Ag1 Au2 Ca2 In3 Y1 (space group #38) by r2SCAN → electrons per atom (filled shells, Y 4d) 2.1, band centre from the Fermi level (filled shells, Y 4d) -2.42 eV, electrons per atom (filled shells, Ag 4d) 9.7, band centre from the Fermi level (filled shells, Ag 4d) -5.40 eV, electrons per atom (filled shells, Au 5d) 9.7, band centre from the Fermi level (filled shells, Au 5d) -4.93 eV
Cs2 K1 Sb1 (space group #194), temperature: 300, bands: hse06, carriers: holes, doping: 19 by strained cells' levels (r2SCAN, without spin-orbit coupling) → holes' deformation potential 1.1 eV